Computed values

Calculations on ordered Hf<sub>0.25</sub>Zr<sub>0.25</sub>Ti<sub>0.5</sub>O<sub>2</sub> [Pmmm] with PBE yield a volume of the unit cell (12 atoms) of 142.4 Å³ and a volume per atom of 11.86 Å³.
With rev-vdW-DF2, we obtain for O (oxygen) [P3<sub>2</sub>21] a volume of the conventional unit cell (9 atoms) of 107.7 Å³.
With PBEsol, we obtain for NbZrPb<sub>2</sub>O<sub>6</sub> [P4/mmm] a cell volume of 137.1 Å³ and a number of atoms in the cell of 10.
Calculations on ordered Zn<sub>0.375</sub>Hg<sub>0.625</sub>Se<sub>0.5</sub>Te<sub>0.5</sub> [Cm] with PBEsol yield a unit cell volume (32 atoms) of 931.9 Å³.
Calculations on Al<sub>3</sub>GaAs<sub>4</sub> [P3m1] with r²SCAN yield a cell volume V of 182.9 Å³ and a number of formula units Z of 1.
With r²SCAN, we obtain for BiZr<sub>2</sub> [I4/mmm] a unit-cell volume (12 atoms) of 286.2 Å³.
Calculations on HfSc<sub>2</sub>N [C2/m] with r²SCAN yield a unit cell volume (16 atoms) of 285.8 Å³.
Calculations on AlAg<sub>3</sub> [P-6m2] with PBEsol yield a cell volume V (4 atoms) of 65.32 Å³.
Calculations on Hf4PtCu [P4/mmm] with SevenNet-0 (machine-learned potential) yield a unit cell volume of 116.1 Å³ and a number of formula units Z of 1.
Calculations on KBaHgBi [F-43m] with HSE06 yield a cell volume V (Z = 4) of 601.8 Å³.
With HSE06, we obtain for SrAl2Te4 [I422] a unit cell volume (Z = 2) of 468.6 Å³.
With r²SCAN, we obtain for Al<sub>6</sub>O [R-3m] a unit cell volume (hexagonal axes, 42 atoms) of 903.7 Å³ and a volume per atom of 21.52 Å³.
Calculations on spinel ZnGa2O4 [Fd-3m] with GFN1-xTB (tight binding) yield a unit cell volume (56 atoms) of 654.2 Å³.
Calculations on Au3Ga3Sb2 [Pmm2] with PET-OMAD-S (machine-learned potential) yield a cell volume of 176.8 Å³ and a number of formula units Z of 1.
With r²SCAN, we obtain for Ga<sub>2</sub>Fe<sub>3</sub>Ag<sub>5</sub>S<sub>10</sub> [Pm] a unit-cell volume (Z = 1) of 422.0 Å³.
Calculations on Zn<sub>3</sub>LiRbS<sub>4</sub> [I-4m2] with HSEsol yield a unit cell volume (18 atoms) of 434.3 Å³.